Computed values

Task: estimate the WC result for Na₂Zn₂PAs in P6̄m2.
Answer: volume of the unit cell (6 atoms) 124.1 Å³ and volume per atom 20.69 Å³

Task: estimate the PET-OMAD-S (machine-learned potential) result for In4Al2PBi5 in P3m1.
Answer: unit-cell volume (Z = 1) 403.0 Å³

Task: estimate the LDA result for ReTiSe₄ in Cmmm.
Answer: unit cell volume (Z = 2) 252.3 Å³ and volume per atom 21.03 Å³

Task: estimate the r2SCAN result for Hf₃ScSb₂ in P4̄m2.
Answer: cell volume (Z = 1) 130.9 Å³

Task: estimate the r2SCAN result for MgRhO₃ in P2₁/m.
Answer: unit cell volume (Z = 2) 106.7 Å³

Q: What does r2SCAN give for Cd₂AsI in R3m?
A: The unit cell volume (hexagonal axes, Z = 3) is 408.8 Å³.

Q: What does MACE-MPA-0 (machine-learned potential) give for hexagonal Ni₃Sn?
A: The volume of the unit cell is 103.3 Å³, the number of formula units Z is 2 and the volume per atom is 12.91 Å³.

Q: What does PBEsol give for In₄BAs₄Sb in R3m?
A: The unit cell volume (hexagonal axes) is 784.1 Å³ and the number of formula units Z is 3.

Q: What does r2SCAN give for Mn₃Al₅ in I4/mmm?
A: The unit cell volume (16 atoms) is 225.4 Å³.

Q: What does MACE-MPA-0+D3(BJ) (machine-learned potential) give for rhombohedral LaGaO3 in R-3c?
A: The unit cell volume (hexagonal axes) is 356.8 Å³ and the number of atoms in the cell is 30.

Task: estimate the r2SCANh result for NbCo3 in P63mc.
Answer: unit cell volume (24 atoms) 307.4 Å³

Q: What does r2SCAN give for CSi3 in R3m?
A: The unit cell volume (hexagonal axes, Z = 3) is 175.5 Å³.